First-principles data

formula & symmetry & case & theory & result \\
\hline
Ru₂BaP₂ & I4/mmm & - & PBE & density 6.64 g/cm³; energy above competing phases -289 meV/atom; cohesive energy 5.43 eV/atom; states at Fermi level 0.34 per eV per atom \\
Pd₂CuNaO₄ & P4₂/mmc & double counting: following, kelvin: 600 & PBEsol+DMFT at 600 K, paramagnetic & paramagnet's gap by DMFT 0.0 eV; mass enhancement by DMFT 2.0; electronic heat capacity coefficient γ by DMFT, per formula unit 7.8 mJ/(mol K²); paramagnet's largest lasting local moment along one axis by DMFT 0.3 μB; largest instantaneous local moment along one axis by DMFT 1.03 μB \\